r²SCAN run on W₂MoSe₂S₄ [P3m1, trigonal] finished: r2SCAN gap without SOC = 1.09 eV
r²SCAN run on LuBi3O6 [R-3], (11-20) surface finished: surface energy σ = 0.2 J/m2
r²SCAN+U run on Mn₂Ge₂O₇ [C2/m, monoclinic] finished: energy above the ground-state hull = 85 meV atom⁻¹, ρ_calc = 4.73 g/cm3
r²SCAN+U run on RbCeSn2Br8 [P-1] finished: electric field gradient V_zz at Rb = -3.02 ×10²¹ V/m², EFG asymmetry (Rb) = 0.20, modulus of the rubidium nuclear quadrupole coupling e²Qq/h = 9.76 MHz, Rb NQR frequency ν_NQR (highest line) = 4.91 MHz, electric field gradient V_zz at Sn = -12.7 ×10²¹ V/m², EFG asymmetry (Sn) = 0.24
r²SCAN run on ZrV₆Sn₄ [R-3m, rhombohedral] finished: total spin magnetic moment with spin-orbit coupling = 0.36 μB per formula unit
r²SCAN run on Cr₃Sn₂Se₈ [C2/m, monoclinic], temp. 300 K (remark: metallic, and in good metals electrons carry most of the heat; the lattice part leaves out scattering by electrons, so may be too high) finished: intragranular κ_lat along the a axis (grain size 100 nm) = 1.4 W/(m K), lattice contribution to the thermal conductivity along b within one grain of size 100 nm = 2.0 W/(m K), intragrain lattice thermal conductivity along c for a grain size of 100 nm = 1.0 W/(m K)
r²SCAN+rVV10 run on C₁₄H₁₃F₂N₃O₂S [P-1, triclinic] finished: n-type DOS effective mass = 4.3 m0, effective density of states for electrons at T = 300 K = 2.2e+20 cm^-3, spacing of the two lowest CBs = 0.09 eV, m_h = 49 m0, density of states effective mass of holes = 15 m0, VB effective density of states at 300 K = 1.4e+21 cm^-3
r²SCAN+SOC run on Ca₄MgSi₂N₆ [Fddd, orthorhombic], conduction electrons finished: maximum PF/τ at 300 K = 12 ×10¹⁰ W/(m K² s), maximum PF/τ at 600 K = 29 ×10¹⁰ W/(m K² s), maximum PF/τ at 900 K = 39 ×10¹⁰ W/(m K² s)
rVV10 run on HfZrS₂Te₂ [P2/m, monoclinic], atomically thin sheet, layer count 1 finished: cleavage energy = 0.4 J/m2
rVV10 run on SnIn₄S₇ [P-3m1, trigonal], cell parameters taken from SnIn₄Se₇ finished: lowest zone-centre optic mode frequency (negative when imaginary) = -129.1 1/cm
r²SCAN run on Y₂Cu₃AuAl₄ [P-4m2, tetragonal] finished: calculated bandgap = 0.0 eV
r²SCAN run on Sr₂LaZnTe₂ [P-3m1, trigonal] finished: heat of formation = -1.2 eV per atom
DSH run on PdSnSeS2 [C2/m] finished: calculated bandgap = 2.2 eV
r²SCAN run on GdZnTl [P6₃/mmc, hexagonal] finished: calculated bandgap = 0.0 eV
r²SCAN run on Er2O2S [P-3m1] finished: max. phonon frequency = 568 1/cm, frequency of the uppermost LO branch as q → 0 = 567 1/cm, mean vibrational frequency = 280 1/cm, Debye characteristic temperature from the first moment of the phonon spectrum = 536 K, width of the largest phonon bandgap = 0 1/cm, phonon zero-point energy E_ZP = 52.0 meV atom⁻¹
PET-OMat-S (machine-learned potential) run on Pd₂Ge₃Si [Aem2, orthorhombic] finished: volume = 17 Å3/atom